With r2SCAN, we obtain for Eu3Pd2P4 (space group C2/m, #12) a palladium site moment of -0.07 μB. Calculations on HfNbSn (space group I4/mmm, #139) with r2SCAN yield a modulus of rigidity of 40.0 GPa, a Young's modulus (Y) of 109 GPa, a Poisson's ratio ν of 0.37, a volumetric mass density of 10.3 g/cm3, a bulk modulus of elasticity of 134 GPa and a universal elastic anisotropy index of 7.6. With r2SCAN, we obtain for NbCoZn2 (space group F-43m) an abs. cross section per particle volume (small sphere in water, 400–700 nm) of 11 μm²/μm³ and an abs. cross section per particle volume (small sphere in water, 700–1350 nm) of 2.8 μm²/μm³. With r2SCAN, we obtain for Hf6BP2 (space group P-62m, #189) an abs. cross section per particle volume (small sphere in water, 400–700 nm) of 14 μm²/μm³ and an abs. cross section per particle volume (small sphere in water, 700–1350 nm) of 3.4 μm²/μm³. Calculations on LiNiGeO4 (space group Imma, #74) with r²SCAN+U yield a modulus of the nickel nuclear quadrupole coupling e²Qq/h of 21.7 MHz, a highest zero-field quadrupole resonance frequency of the Ni nuclei of 10.9 MHz, an electric field gradient Vzz at Ge of -3.99 ×10²¹ V/m², an EFG asymmetry parameter η at the Ge site of 0.75, a modulus of the germanium nuclear quadrupole coupling e²Qq/h of 18.9 MHz and a highest zero-field quadrupole resonance frequency of the Ge nuclei of 3.00 MHz. Calculations on NbS2F2 (space group P-1, #2) (4 GPa) with HSE06+D3(BJ) yield a cell volume per atom of 14.8 Å³/atom. With r2SCAN, we obtain for In4N3P (space group Cm, #8) a cell volume per atom of 17.8 Å³/atom. Calculations on TmCoGe (space group Pnma, #62) with r2SCAN yield a Fermi-level DOS projected onto Tm 5d orbitals (per eV per Tm atom) of 0.32, a Fermi-level DOS projected onto Co 3d orbitals (per eV per Co atom) of 0.54, a Fermi-level DOS projected onto Ge 4s orbitals (per eV per Ge atom) of 0.014 and a Fermi-level DOS projected onto Ge 4p orbitals (per eV per Ge atom) of 0.20. With evGW0@r²SCAN, we obtain for CH3F (space group P21/c) a calculated smallest valence-to-conduction band gap at the same k-point of 12.12 eV. With HSE06, we obtain for Ac3LuO6 (space group Cm) a cell volume per atom of 17.4 Å³/atom. With r2SCAN, we obtain for Nb2Zn3Al (space group R-3m, #166) a R at λ = 450 nm of 50 %, a R at λ = 550 nm of 50 %, a R at λ = 633 nm of 48 % and a R at λ = 650 nm of 48 %. Calculations on LiAl(PO4)F (space group P-1, #2) with r2SCAN yield an electric field gradient Vzz at Li of -0.132 ×10²¹ V/m², an EFG asymmetry parameter η at the Li site of 0.92, a modulus of the lithium nuclear quadrupole coupling e²Qq/h of 0.128 MHz, a highest zero-field quadrupole resonance frequency of the Li nuclei of 0.072 MHz, an electric field gradient Vzz at P of -0.56 ×10²¹ V/m² and an EFG asymmetry parameter η at the P site of 0.90. With r²SCAN+D3(BJ), we obtain for hafnium ditelluride (HfTe2) (space group P6_3/mmc, #194) a cell volume per atom of 31.1 Å³/atom. With r²SCAN+rVV10 shifted to the HSE06 gap, we obtain for HgTl2Te (space group R-3m, #166) a calculated absorption edge offset above Eg of 0.94 eV, a lowest photon energy with direct absorption coefficient α_dir ≥ 10 μm⁻¹ of 1.49 eV, a direct contribution to the absorption coefficient at 589 nm of 90 per μm and a theoretical maximum power conversion efficiency of a 0.5 μm thick solar cell from direct absorption of 3.1 %. With r²SCAN+rVV10, we obtain for RbSrI2Br (space group P4/mmm) a m* of holes parallel to the (001) plane of 0.94 m0. With r2SCAN, we obtain for Sr3Pt2 (space group R-3, #148) a R at λ = 450 nm of 39 %, a R at λ = 550 nm of 40 %, a R at λ = 633 nm of 41 % and a R at λ = 650 nm of 43 %. Calculations on the zinc–molybdenum complex (ZnIn–MoIn) in c-indium oxide with PBE0 yield a complex binding energy (positive means attraction) for Mo_In^{3+} + Zn_In^{-} ⇌ (Mo_In-Zn_In)^{2+} of 1.39 eV and a complex binding energy (positive means attraction) for Mo_In^{2+} + Zn_In^{-} ⇌ (Mo_In-Zn_In)^{+} of 1.03 eV. With r²SCAN+rVV10, we obtain for Tl2ErInI6 (space group R3, #146) (remark: 4f levels left out) a calculated VBM–CBM gap of 2.71 eV. Calculations on Cu2HfSeS2 (space group C2/m, #12) with r²SCAN shifted to the HSE06 gap yield a calculated absorption edge offset above Eg of 0.44 eV, a lowest photon energy with direct absorption coefficient α_dir ≥ 10 μm⁻¹ of 2.45 eV, a direct contribution to the absorption coefficient at 589 nm of 3.6 per μm and a theoretical maximum power conversion efficiency of a 0.5 μm thick solar cell from direct absorption of 20.4 %. Calculations on the NbAs2(20-1)/LuTaO4(11-1) interface with r²SCAN+rVV10 with HSE06 band edges (remark: this method failed a lab check: a barrier's change between two metals on one substrate) yield a barrier height ΦBn of 2.19 eV and a barrier height ΦBp of 3.52 eV. With r2SCAN, we obtain for Ba2Mg4InSi3 (space group P-4m2, #115) an E_form of -0.35 eV per atom. With HSE06 + SOC, we obtain for electrons in K2Mg(NH2)4 (space group P21/c) a Seebeck coefficient (1e+18 cm⁻³ doping, 600 K) of -486 uV/K, a Seebeck coefficient (1e+19 cm⁻³ doping, 600 K) of -291 uV/K and a Seebeck coefficient (1e+20 cm⁻³ doping, 600 K) of -120 uV/K. With SCAN+rVV10, we obtain for a neutral manganese monovacancy (VMn) in AgMnO2 (space group C2/m, #12) (36-atom supercell, elemental reference states) (remark: not the ground state; doubtful: it includes the strain energy of another functional's geometry) a ΔEf of 3.95 eV. With r²SCAN+rVV10, we obtain for Immm RbO(011) on Pnma LaScO3(111) a work of separation of 0.58 J/m^2, a d_min (film–substrate) of 2.35 Å and an interface dipole (ID) of -0.99 eV. With r²SCAN + SOC, we obtain for strontium germanate (SrGeO3) (space group P-1, #2) a spin splitting of the valence band of 0.00 meV, a coefficient α of the SOC-induced valence-band spin splitting of 0.00 eV Å, a conduction-band spin splitting of 0.00 meV and a k-linear conduction-band spin-splitting coefficient of 0.00 eV Å. With r2SCAN, we obtain for a (11-20)-oriented YbHgPb surface (space group P6_3/mmc, #194) (YbHgPb-terminated, with YbHgPb beneath) a surface energy σ of 0.49 J/m^2. Calculations on Cu2MnTiS4 (space group I-42m, #121) with r²SCAN and HSE06 yield an elastic tensor component C11 of 97.9 GPa, an elastic tensor component C12 of 71.2 GPa, an elastic tensor component C13 of 68.1 GPa, an elastic tensor component C33 of 97.8 GPa, an elastic tensor component C44 of 24.6 GPa and an elastic tensor component C66 of 30.7 GPa. With HSE06, we obtain for K2OsO3 (space group P6_3/m, #176) a calculated Eg (direct) of 3.24 eV. Calculations on AlN(11-20) with a Cr2AlC(0001) overlayer with r²SCAN+rVV10 yield a d_min (film–substrate) of 2.01 Å and an interface dipole (ID) of 0.536 eV. With r2SCAN, we obtain for a (112)-oriented W2FeB2 surface (space group Immm, #71) a surface energy σ of 3.15 J/m^2. Calculations on a neutral silicon monovacancy (VSi) in LaCu2Si2 (space group I4/mmm, #139) (Si-rich regime) with r2SCAN yield an E_f (unrelaxed) of 2.52 eV and a change in net magnetic moment of 0.0 μB. Calculations on Li4Sc3NpTe8 (space group R-3m, #166) with r²SCAN+rVV10 yield a VB effective density of states at 300 K of 3.6e+19 per cm³, a VB1–VB2 splitting in the spin channel of the VBM of 0.00 eV and an energy separation between the spin-up and spin-down valence-band maxima of 0.64 eV.